Calculations on YCuTe$_2$ (P2/m) with HSE yield a hole Fermi surface complexity factor (HSE06) of 1.0, a HSE06 hole effective mass along the lightest direction of 0.21 mₑ, a largest eigenvalue of the HSE06 hole effective mass tensor of 0.44 mₑ, a smallest HSE06-calculated vertical energy distance from the hole band to the next band near the VB edge of 0.04 eV, an assured p-type complexity factor at the HSE06 level of 1.0 and an assured HSE06 hole DOS effective mass of 0.31 mₑ.

Calculations on chalcopyrite CdSiAs$_2$ with HSE yield a hole Fermi surface complexity factor (HSE06) of 1.0, a HSE06 hole effective mass along the lightest direction of 0.18 mₑ, a largest eigenvalue of the HSE06 hole effective mass tensor of 0.43 mₑ, a smallest HSE06-calculated vertical energy distance from the hole band to the next band near the VB edge of 0.20 eV, an assured p-type complexity factor at the HSE06 level of 1.0 and an assured HSE06 hole DOS effective mass of 0.29 mₑ.